DFT results

compound & symmetry & case & method & remark & result \\
\hline
(110)-oriented Fe$_{2}$WV surface & P4/mmm & 5.8 Å thick film & DFT-PBEsol & - & degree of spin polarisation around E$_{F}$ -16.34 % \\
Sr2FeNiO6 & Fm-3m & - & DFT-PBEsol & doubtful & degree of spin polarisation around E$_{F}$ -22.80 % \\
PbTi$_{3}$ & Pm$\bar{3}$n & - & HSE03 & - & degree of spin polarisation around E$_{F}$ -5.68 %; largest on-site spin moment 0.973 μ_B \\
FeVSb & P6$_{3}$/mmc & -1.5% axial strain in the [1$\bar{1}$00] direction & DFT-PBEsol & doubtful & degree of spin polarisation around E$_{F}$ 11.46 %; largest on-site spin moment 0.317 μ_B \\
Ga$_{2}$Co$_{3}$Y & P6/mmm & neutral Ga$_\text{i}$, 36-atom host supercell & DFT-r2SCAN & doubtful & degree of spin polarisation around E$_{F}$ -39.26 %; net magnetic moment of the simulation cell (spin only) 24.82 μ_B; largest on-site spin moment 1.761 μ_B \\
ReKF$_{6}$ & Fm$\bar{3}$m & +3% axial strain in the [110] direction & DFT-PBEsol & - & degree of spin polarisation around E$_{F}$ 100 %; largest on-site spin moment 1.523 μ_B; E(ε) − E(0) 0.230 meV/atom; uniaxial stress σ (positive in tension) 0.129 GPa \\
Ti$_{2}$BaKO$_{6}$ & Fm$\bar{3}$m & - & DFT-r2SCAN & - & degree of spin polarisation around E$_{F}$ -92.62 %; largest on-site spin moment 0.191 μ_B \\
BiDyBa$_{2}$O$_{6}$ & Fm$\bar{3}$m & at 6 GPa & DFT-PBEsol & - & degree of spin polarisation around E$_{F}$ -97.67 %; largest on-site spin moment 4.895 μ_B \\